Computed values

Task: estimate the r2SCAN+U result for monoclinic LaTi(PO4)2 (C2).
Answer: formation energy from the elements -3.1 eV per atom

Q: What does r2SCAN+U give for Cu2CrO5 (I41/a)?
A: The formation energy from the elements is -1.2 eV per atom.

Q: What does DFT-r2SCAN give for cubic intermetallic HfZn3 (Pm-3m)?
A: The formation energy from the elements is -0.2 eV per atom.

Q: What does PET-OMat-S (machine-learned potential) give for Ti2Co2SiGe (Pmc21) (Pmc21 order with 25% unlike pairs)?
A: The formation energy from the elements is -0.7 eV per atom.

Q: What does DFT-HSE06 give for In3AlP2Sb2 (Pm)?
A: The formation energy from the elements is -0.3 eV per atom.

Q: What does DFT-r2SCAN give for a random alloy of BaSrCuO3 (Immm)?
A: The formation energy from the elements is -2.2 eV per atom.

Task: estimate the vdW-DF-cx result for monoclinic TaOBr2 (C2/m).
Answer: formation energy from the elements -1.6 eV per atom

Q: What does SevenNet-0 (machine-learned potential) give for trigonal ZrTi3O2S2 (P3m1) (remark: doubtful: it relaxed to a cell whose proportions differ from the given one's by over 8%)?
A: The formation energy from the elements is -1.8 eV per atom.

Q: What does DFT (LDA) give for Be2Ge2P3Bi (C2)?
A: The formation energy from the elements is -0.1 eV per atom.

Task: estimate the rMS-RPBEl result for trigonal intermetallic CoAuSn2 (P-3m1) (remark: doubtful: it includes the strain energy of another functional's geometry).
Answer: formation energy from the elements -0.2 eV per atom

Task: estimate the DFT-r2SCAN result for orthorhombic scandium palladium antimonide Sc6Pd5Sb (Cmmm).
Answer: formation energy from the elements -0.9 eV per atom

Task: estimate the r2SCAN+rVV10 result for orthorhombic Ag2CuBrCl2 (Cmc21).
Answer: formation energy from the elements -0.5 eV per atom

Task: estimate the PET-MAD-S 1.6 (machine-learned potential) result for Pd2Sn2Te7Se (P1).
Answer: formation energy from the elements -0.2 eV per atom

Q: What does WC give for rhombohedral Pb2Cd3Se3Te2 (R3m) (remark: doubtful: it includes the strain energy of another functional's geometry)?
A: The formation energy from the elements is -0.3 eV per atom.

Task: estimate the SCAN result for cubic intermetallic Mn2CoAl (F-43m) (remark: doubtful: it includes the strain energy of another functional's geometry).
Answer: formation energy from the elements -0.2 eV per atom

Task: estimate the DFT-r2SCAN result for rhombohedral sodium thallium barium bromide NaTlBa2Br6 (R3).
Answer: formation energy from the elements -2.1 eV per atom

Task: estimate the rMS-RPBEl result for monoclinic CCl2OS (P21/c) (remark: doubtful: it includes the strain energy of another functional's geometry).
Answer: formation energy from the elements -0.3 eV per atom

Task: estimate the r2SCAN+rVV10 result for orthorhombic iron(II) selenate (Cmcm) (remark: not the ground state).
Answer: formation energy from the elements -1.0 eV per atom

Task: estimate the DFT-PBEsol result for cubic intermetallic TaNiCo4 (F-43m).
Answer: formation energy from the elements -0.1 eV per atom

Task: estimate the DFT-PBEsol result for orthorhombic zirconium palladium silicide Zr2PdSi2 (Immm).
Answer: formation energy from the elements -1.0 eV per atom

Q: What does RPA@r2SCAN give for BaTaO3 (Pm-3m)?
A: The formation energy from the elements is -3.1 eV per atom.

Task: estimate the DFT-r2SCAN result for tetragonal potassium rubidium copper oxide KRb2CuO2 (I4/mmm).
Answer: formation energy from the elements -1.1 eV per atom

Q: What does DFT-r2SCAN give for Sc3IrB7 (Cmcm)?
A: The formation energy from the elements is -0.8 eV per atom.

Task: estimate the DFT-r2SCAN result for tetragonal potassium silver fluoride K4Ag3F10 (I4/mmm).
Answer: formation energy from the elements -2.1 eV per atom

Task: estimate the DFT-HSE06 result for Cs3ClBr2 (P-3m1).
Answer: formation energy from the elements -2.0 eV per atom

Q: What does r2SCAN+rVV10 give for orthorhombic lanthanum platinum antimonide La5PtSb2 (Pbam)?
A: The formation energy from the elements is -1.1 eV per atom.

Q: What does DFT-r2SCAN give for tetragonal holmium nickel antimonide HoNiSb2 (P4/nmm)?
A: The formation energy from the elements is -0.7 eV per atom.

Task: estimate the DFT-r2SCAN result for rhombohedral potassium palladium fluoride KPdF6 (R-3m).
Answer: formation energy from the elements -1.8 eV per atom

Task: estimate the DFT-PBEsol result for SrIn2O4 (P21/m).
Answer: formation energy from the elements -2.0 eV per atom

Task: estimate the PET-OMAD-S (machine-learned potential) result for Li2YSbTe2Se2 (P2/m).
Answer: formation energy from the elements -1.0 eV per atom

Task: estimate the DFT-PBEsol result for Tl5HF4 (C2/m).
Answer: formation energy from the elements -1.2 eV per atom

Q: What does r2SCAN+rVV10 give for ZnBe3Te4 (P-43m)?
A: The formation energy from the elements is -0.5 eV per atom.